DFT results

formula  space group  functional  conventional cell volume (hexagonal axes, Z = 3) [Å³]
Pt2Co3  R-3m  HISS  208.2